DFT results

## hafnon (HfSiO$_{4}$), -3% biaxial strain in the (001) plane
r2SCAN meta-GGA results
E$_{strained}$ − E$_{unstrained}$: 27.71 meV atom⁻¹
mean biaxial stress (tension positive): -14.41 GPa

## WP$_{2}$(010) deposited on GdVO$_{4}$(110)
r2SCAN+rVV10 results
remark: this method failed a lab check: work of separation
work of separation: 0.88 J/m^2

## CdPbI4 [Pnma]
r2SCAN+rVV10 results
atomic volume: 42.2 Å^3/atom

## TiVMoCo [P4mm, no. 99]
r2SCAN meta-GGA results
spectral width of the hyperbolic regime: 0.00 eV
avg. Im ε$_{inter}$ for λ from 800 to 2500 nm: 52

## Si2B11P [Cm]
derived from diffusion Monte Carlo on cohesion (with LDA's fixed nodes) and from the RPA on formation and cohesion (on r2SCAN's orbitals) results
RPA underestimation of the cohesive energy: 0.38 eV/atom

## Zn$_{3}$CdSSe$_{3}$ [R3m, no. 160]
r2SCAN+SOC results
remark: doubtful: it includes the strain energy of another functional's geometry
enthalpy of formation: -0.58 eV/atom

## ScSbSe$_{3}$ [P2$_{1}$/m, no. 11]
r2SCAN + spin-orbit coupling results
remark: The undoped crystal's own electrons and holes change the coefficient by 10 μV/K or more up to 10¹⁸ per cm³ at 900 K, and the second set's often at heavier doping and lower temperature too. Those values hang on the gap, and on giving electrons and holes the same relaxation time. r2SCAN usually makes a gap too narrow. HSE06 gives these bands a gap of 1.08 eV
intrinsic carrier conc. (T = 600 K): 4.2e+16 cm^-3
intrinsic carrier conc. (T = 900 K): 9.3e+17 cm^-3

## La$_{6}$Co$_{2}$Al [Immm, no. 71]
r2SCAN meta-GGA results
resistivity–mean free path product along the worst axis: 34.2 ×10⁻¹⁶ Ω m²

## RhIrZnSn [F-43m]
HSE06 hybrid DFT results
calculated energy gap: 0.00 eV

## B20 NiSi [P2$_{1}$3, no. 198], +2.4% uniaxial strain along [111]
TASK results
density of states N(E) averaged over approximately E$_{F}$ ± 0.2 eV: 0.291 states/eV per atom

## Ca$_{2}$NiScPO$_{3}$ [P4/nmm, no. 129]
r2SCAN meta-GGA results
mass density: 3.84 g cm⁻³
formation energy with respect to competing phases: 101 meV atom⁻¹
E$_{coh}$: 5.70 eV/atom
DOS(E$_{F}$): 0.17 per eV per atom

## Sr4Pt3Ga [Pmm2]
r2SCAN meta-GGA results
avg. Im ε$_{inter}$ for λ from 800 to 2500 nm: 20

## RuO4 [C2/c], at 6 GPa
HSE06+BSE results
excitation energy of the lowest-lying bright excitonic state: 2.947 eV

## AgZn2GaSe4 [Pm]
r2SCAN meta-GGA results
calculated energy gap: 0.00 eV

## CsRbGeI$_{4}$ [I4mm, no. 107]
r2SCAN+rVV10 results
atomic volume: 44.9 Å^3/atom

## Hf3TeSe5 [P31m]
r2SCAN+rVV10 results
effective electron mass m$_{n}$* in the direction of lowest mass: 0.37 m_0
m*$_{e}$ along the heaviest axis: 1.66 m_0
energy separation to the next conduction band at the CBM: 1.29 eV
minimum energy separation to the next conduction band for states near the CBM: 0.37 eV
energy separation between the CBM and the opposite-spin conduction band edge: 0.00 eV
smallest principal effective mass of holes: 0.25 m_0

## BaSrSn [Pnma, no. 62]
r2SCAN + spin-orbit coupling results
SOC-corrected r2SCAN band gap: 0.31 eV

## HfTi$_{3}$C$_{3}$N [P2$_{1}$/m, no. 11], (1 0 1) surface plane
r2SCAN meta-GGA results
remark: on (101), N next to Hf, H to C and Hf
dissociation barrier of adsorbed NH$_{3}$ (r2SCAN): 0.82 eV
r2SCAN TS energy for NH$_{3}$ dissociation relative to the gas-phase molecule and clean surface: -0.15 eV

## AgBiOSe [P4/nmm, no. 129]
r2SCAN shifted to the HSE06 gap results
calculated energy difference ΔE (absorption onset minus band gap): 0.29 eV
energy at which direct absorption first reaches 10 per micrometre: 2.22 eV
589 nm absorption coefficient due to k-conserving transitions: 5.1 per μm
η$_{max}$ of an ideal 0.5 μm thick solar cell (direct transitions only): 23.6 %

## Li$_{3}$MnF$_{5}$ [P$\bar{1}$, no. 2]
r2SCAN+U results
net spin moment: 0.00 Bohr magnetons per atom

## LaTi$_{2}$Al$_{20}$ [Fd$\bar{3}$m, no. 227]
r2SCAN meta-GGA results
Re ε$_{r}$ at 633 nm wavelength: -19
ε″(633 nm): 27

## HfW2S2Se4 [P3m1]
r2SCAN+rVV10 results
lowest optical-branch frequency at the BZ center (negative for an imaginary mode): 20.63 cm^-1

## Sr2CaMoO6 [P21/c], F on O's site, site 4e at 0.36 0.23 0.05, in the growth that favours it most
r2SCAN with HSE06 band edges results
remark: further charges may be stable
formation energy (charge +1, Fermi level at VBM): -3.03 eV
formation energy (charge 0, Fermi level at VBM): 0.01 eV

## SrO$_{4}$Br$_{2}$ [Ccce, no. 68]
PBEsol+D3(BJ) results
remark: doubtful: it relaxed to a cell whose proportions differ from the given one's by over 8%
lowest optical-branch frequency at the BZ center (negative for an imaginary mode): 56.16 cm^-1